Crystal & Symmetry & Theory & Formation energy per atom [eV per atom] \\
\hline
Pa₂PrO₆ & P-3m1 & r2SCAN meta-GGA & -3.9 \\